r2SCANh run on Cu12Zn6SnSi5Te12S12 (#5) finished: volume of the unit cell (Z = 2) = 2133 Å³, volume per atom = 22.22 Å³
r2SCAN+rVV10 run on RbSn3Cl7 (#12) finished: volume of the unit cell = 621.3 Å³, number of atoms in the cell = 22
PBEsol+U run on CdZnSe2 (R3m) finished: volume of the unit cell (hexagonal axes) = 302.7 Å³, number of atoms in the cell = 12, volume per atom = 25.23 Å³
r²SCAN run on Lu2YN3 (#164) finished: volume of the unit cell (Z = 1) = 82.44 Å³
SCAN run on ZrCu2Hg (#225) finished: volume of the unit cell = 251.7 Å³, number of atoms in the cell = 16, volume per atom = 15.73 Å³
r²SCAN run on Co7PtSi16 (#225) finished: volume of the unit cell = 1236 Å³, number of atoms in the cell = 96
SevenNet-0 (machine-learned potential) run on ScZnAlO4 (#160) finished: volume of the unit cell (hexagonal axes, 21 atoms) = 234.1 Å³
r²SCAN run on Sn4SSeTe2 (#12) finished: volume of the unit cell = 462.8 Å³, number of formula units Z = 2
PET-OMat-S (machine-learned potential) run on Sc3Ag3CrSe8 (R-3m) finished: volume of the unit cell (hexagonal axes, Z = 3) = 1035 Å³, volume per atom = 23.00 Å³
PET-OMat-S+D3(BJ) (machine-learned potential) run on zirconium chloride (ZrCl4) (#15) finished: volume of the unit cell (Z = 4) = 548.9 Å³
r²SCAN run on Y2Ni3Ga (#194) finished: volume of the unit cell = 191.9 Å³, number of atoms in the cell = 12
vdW-DF-cx run on zirconium disulphide (ZrS2) (#137) finished: volume of the unit cell (Z = 2) = 122.0 Å³, volume per atom = 20.33 Å³